Simulation summary

formula & space group & system & functional & remark & result \\
\hline
V3Ni4Pt4 & Immm & - & DFT (r2SCAN) & - & plasma frequency ω$_{p}$ 4.22 eV; Fermi velocity v$_{F}$ (rms) 2.93 ×10⁵ m/s; product of electrical resistivity ρ and carrier mean free path λ 9.07 ×10⁻¹⁶ Ω m²; lowest free-carrier plasma energy 1.85 eV; highest plasma frequency ω$_{p}$ in any direction 5.86 eV; ρ × λ (best axis) 4.74 ×10⁻¹⁶ Ω m² \\
Rb$_{3}$CuMn$_{2}$Cl$_{9}$ & C2/m, no. 12 & - & r2SCAN+U shifted to the HSE06 gap & - & long-wavelength limit of the optical refractive index n$_{∞}$ 1.99; ion-clamped dielectric constant 3.96; refractive index at 589 nm 2.60; birefringence Δn at long wavelengths 0.244; Δn(589 nm) 1.712; energy at which direct absorption first reaches 1 per micrometre 1.53 eV \\
C16H11BrN2O3 & P-1 & - & DFT (r2SCAN) & - & band gap E$_{g}$ neglecting spin-orbit coupling (r2SCAN) 2.03 eV \\
Sc$_{2}$Co$_{3}$Ga & R$\bar{3}$m, no. 166 & at 5 GPa & optPBE-vdW & - & lowest ω$_{opt}$(Γ) (< 0 if imaginary) 101.0 cm⁻¹ \\
Rh5Cu & P4/mmm & - & DFT (r2SCAN) & - & average QTAIM charge of Rh -0.04 e; average QTAIM charge of Cu 0.18 e \\
La$_{3}$ScSi$_{2}$ & Immm, no. 71 & - & DFT (r2SCAN) & - & occupation n_3p per Si atom 3.1; occupied Si 3p band center relative to the Fermi level -1.72 eV \\
calcite-type GaBO$_{3}$ & - & at 600 K & DFT (r2SCAN) & - & lattice thermal conductivity along the a axis 8.2 W/(m·K); κ$_{L}$,b 8.2 W/(m·K); c-axis lattice thermal conductivity 8.1 W/(m·K) \\
VMnRu & I4mm, no. 107 & 99Ru Mössbauer spectrum & DFT (r2SCAN) & - & Ru Mössbauer shift δ (w.r.t. Ru metal) 0.00 mm/s; eQV_zz(Ru) -0.15 mm/s; electric field gradient V$_{zz}$ at Ru -1.96 ×10²¹ V/m²; asymmetry parameter of the electric field gradient at Ru 0.00 \\
Ag$_{3}$O & P$\bar{3}$1m, no. 162 & - & r2SCAN + spin-orbit coupling & The undoped crystal's own electrons and holes change the coefficient by 10 μV/K or more up to 10²¹ per cm³ at 300 K, up to 10²¹ at 600 K and up to 10²¹ at 900 K, and the second set's often at heavier doping and lower temperature too. Those values, of which some even have their sign reversed, hang on the overlap, and on giving electrons and holes the same relaxation time. r2SCAN can close a real gap. HSE06 gives these bands no gap & thermopower of the undoped material at 300 K assuming DOS-proportional scattering -38 uV/K; thermopower of the undoped material at 600 K assuming DOS-proportional scattering -75 uV/K; thermopower of the undoped material at 900 K assuming DOS-proportional scattering -86 uV/K \\
SmRu$_{2}$ & Fd$\bar{3}$m, no. 227 & - & DFT (r2SCAN) & - & density 10.8 g/cc \\
CaY5Zn6 & Cmmm & - & DFT (r2SCAN) & - & Y–Zn nearest-neighbor distance 3.05 angstrom; Ca–Zn nearest-neighbor distance 3.14 angstrom \\
Ba$_{5}$Ga$_{2}$Si$_{2}$ & Ima2, no. 46 & - & DFT (r2SCAN) & - & Fermi velocity v$_{F}$ (rms) 1.86 ×10⁵ m/s; highest plasma frequency ω$_{p}$ in any direction 1.30 eV \\
HfMo5 & Cmmm & - & PET-OMat-S (machine-learned potential) & - & volume 16.5 Å^3/atom \\
(SiO$_{2}$)$_{0.62}$(GeO$_{2}$)$_{0.29}$(CaO)$_{0.09}$ glass & - & - & r2SCAN+rVV10 & a learned potential made the glass & density 2.798 g/cc; Young modulus 59.225 GPa; average number of nearest neighbors per cation 4.195; average bond length 1.756 angstrom; energy of formation ΔE$_{f}$ -2.628 eV/atom \\
LaAg$_{3}$Se$_{3}$ & R$\bar{3}$, no. 148 & - & r2SCAN+rVV10 & - & ΔH$_{f}$ -0.90 eV/atom \\
CrB in contact with GaN(10$\bar{1}$0) & - & - & r2SCAN with HSE06 band edges & this method failed its lab check & n-type Schottky barrier height 0.45 eV; p-type Schottky barrier height 2.70 eV \\